First-principles data

Calculations on rock salt CaSe (external pressure of 4 GPa) with DFT-LDA yield a mean linear thermal expansion coefficient at 300 K of 10.36 10⁻⁶/K, a mean Grüneisen parameter at 300 K of 1.346, a heat capacity at constant pressure at 300 K of 47.44 J/(mol K) and an entropy at 298.15 K of 63.92 J/(mol K). Measurements on CaSe (Fm-3m) at ambient pressure find a heat capacity of 11.5 cal/(mol K) (298.15 K) and a standard entropy of 67 J/(mol K) (single crystal, 298 K).
With PET-OMAD-S (machine-learned potential), we obtain for B2 RuZr (Pm-3m) a mean linear thermal expansion coefficient at 300 K of 6.855 10⁻⁶/K, a mean Grüneisen parameter at 300 K of 1.631, a heat capacity at constant pressure at 300 K of 47.48 J/(mol K) and an entropy at 298.15 K of 63.00 J/(mol K).